DFT results

LiNbO3-type zinc metatitanate, F incorporated on the O sublattice, in the growth that favours it most
functional: r²SCAN with HSE06 band edges
remark: further charges may be stable
formation energy (E_F = E_g/2): -0.73 eV

K4B10O15(OH)4 (C2/c, #15), Be incorporated on the B sublattice, site 8f at 0.04 0.34 0.83, in the growth that favours it most
functional: r²SCAN with HSE06 band edges
remark: further charges may be stable
formation energy (E_F = E_g/2): 0.28 eV

ErCuS2 (Pnma), Sm on Er's site, in the growth that favours it most
functional: r²SCAN with HSE06 band edges
formation energy (E_F = E_g/2): 0.22 eV

C8H6Cl2O4 (Pnma, #62), S incorporated on the O sublattice, site 8d at 0.1 0.1 0.12, in equilibrium with the phases into which the crystal would decompose
functional: r²SCAN+rVV10 with HSE06 band edges
remark: Its formation energy is below zero at every Fermi level, so either the crystal takes up this defect in bulk, or a competing phase that would limit it isn't listed
formation energy (E_F = E_g/2): -0.39 eV

Zn3BeSe4 (I-42m, #121), Dy incorporated on the Zn sublattice, site 2a at 0 0 0, in the growth that favours it most
functional: r²SCAN with HSE06 band edges
remark: further charges may be stable
formation energy (E_F = E_g/2): 1.40 eV

Sr2TaN3 (Cmc2_1, #36), O incorporated on the N sublattice, site 8b at 0.14 0.2 0.53, in the growth that favours it most
functional: r²SCAN with HSE06 band edges
remark: further charges may be stable
formation energy (E_F = E_g/2): -0.22 eV

Sb2AsS2 (C2/m, #12), interstitial H atom, in the growth that favours it most
functional: r²SCAN+rVV10 with HSE06 band edges
formation energy (E_F = E_g/2): 1.22 eV

La3CuGeSe7 (P6_3, #173), Se vacancy, site 6c at 0.1 0.58 0.26, in the growth that favours it most
functional: r²SCAN+rVV10 with HSE06 band edges
remark: further charges may be stable
formation energy (E_F = E_g/2): 1.06 eV

Zn3TeSe2 (Cc, #9), Fe incorporated on the Zn sublattice, site 4a at 0.03 0.41 0.02, in the growth that favours it most
functional: r²SCAN+rVV10 with HSE06 band edges
formation energy (E_F = E_g/2): 0.42 eV

Cu3SbSe3 (Pnma, #62), Te incorporated on the Sb sublattice, in the growth that favours it most
functional: r²SCAN with HSE06 band edges
remark: further charges may be stable
formation energy (E_F = E_g/2): 1.11 eV

Cd4ZnSe5 (R3m), Se on Cd's site, site 3a at 0 0 0.4, in the growth that favours it most
functional: r²SCAN+rVV10 with HSE06 band edges
formation energy (E_F = E_g/2): 1.48 eV

K4BeP2 (R-3m, #166), interstitial H atom, in the growth that favours it most
functional: r²SCAN+rVV10 with HSE06 band edges
remark: further charges may be stable
formation energy (E_F = E_g/2): 1.04 eV

K3PaSn2S6 (C2/m), Sb on Sn's site, in the growth that favours it most
functional: r²SCAN+rVV10 with HSE06 band edges
remark: further charges may be stable
formation energy (E_F = E_g/2): 0.61 eV

Ag2HgSnTe2S2 (C2), N on S's site, in the growth that favours it most
functional: r²SCAN+rVV10 with HSE06 band edges
formation energy (E_F = E_g/2): 3.37 eV

copper germanium sulfide (Imm2, #44), Cu vacancy, in the growth that favours it most
functional: r²SCAN with HSE06 band edges
formation energy (E_F = E_g/2): 0.43 eV

cadmoselite (cadmium selenide), La incorporated on the Cd sublattice, in the growth that favours it most
functional: r²SCAN+rVV10 with HSE06 band edges
remark: further charges may be stable
formation energy (E_F = E_g/2): 0.64 eV

AgBi2Se3Cl (P2_1/m, #11), Se self-interstitial, in the growth that favours it most
functional: r²SCAN+rVV10 with HSE06 band edges
remark: further charges may be stable
formation energy (E_F = E_g/2): 1.62 eV

FeSe2 (Pa-3), I on Se's site, in the growth that favours it most
functional: r²SCAN with HSE06 band edges
formation energy (E_F = E_g/2): 2.24 eV

zinc blende magnesium telluride, I incorporated on the Te sublattice, in the growth that favours it most
functional: r²SCAN+rVV10 with HSE06 band edges
formation energy (E_F = E_g/2): 0.14 eV

BiGaTeO6 (P312), Te on Ga's site, in the growth that favours it most
functional: r²SCAN with HSE06 band edges
remark: further charges may be stable
formation energy (E_F = E_g/2): 1.80 eV

BaSr2As2 (P-3m1, #164), Ba self-interstitial, in the growth that favours it most
functional: r²SCAN+rVV10 with HSE06 band edges
remark: further charges may be stable
formation energy (E_F = E_g/2): 0.87 eV

In2S3 (R-3c), O on S's site, in the growth that favours it most
functional: r²SCAN with HSE06 band edges
remark: further charges may be stable
formation energy (E_F = E_g/2): 0.90 eV

SrAs2O6 (P-31m), N on O's site, in the growth that favours it most
functional: r²SCAN with HSE06 band edges
formation energy (E_F = E_g/2): 3.87 eV

PtSi3As2 (P1, #1), C incorporated on the As sublattice, site 1a at 0.94 0.56 0.59, in the growth that favours it most
functional: r²SCAN with HSE06 band edges
formation energy (E_F = E_g/2): 2.10 eV

Zn2WO4 (C2/c, #15), Al incorporated on the Zn sublattice, in the growth that favours it most
functional: r²SCAN with HSE06 band edges
formation energy (E_F = E_g/2): 2.07 eV

K2Te (Fm-3m), Na on K's site, in the growth that favours it most
functional: r²SCAN+rVV10 with HSE06 band edges
formation energy (E_F = E_g/2): 0.29 eV

Ag2HgGeTe2Se2 (C2, #5), Se vacancy, in the growth that favours it most
functional: r²SCAN+rVV10 with HSE06 band edges
remark: further charges may be stable
formation energy (E_F = E_g/2): 0.92 eV

zinc selenite (Pnma, #62), Al incorporated on the Zn sublattice, in the growth that favours it most
functional: r²SCAN with HSE06 band edges
remark: further charges may be stable
formation energy (E_F = E_g/2): 1.66 eV

TmMoO4F (C2/m, #12), S incorporated on the F sublattice, in the growth that favours it most
functional: r²SCAN with HSE06 band edges
remark: further charges may be stable
formation energy (E_F = E_g/2): 1.47 eV

Au2(Se2O5)(SeO3)2 (C2/c, #15), O vacancy, site 8f at 0.13 0.05 0.75, in equilibrium with the phases into which the crystal would decompose
functional: r²SCAN with HSE06 band edges
remark: further charges may be stable
formation energy (E_F = E_g/2): 1.16 eV

potassium tetrabromoindate (Pnna, #52), interstitial H atom, in the growth that favours it most
functional: r²SCAN+rVV10 with HSE06 band edges
formation energy (E_F = E_g/2): 1.49 eV

β-silicon nitride (P6_3/m, #176), interstitial As atom, in the growth that favours it most
functional: r²SCAN with HSE06 band edges
remark: further charges may be stable
formation energy (E_F = E_g/2): 6.32 eV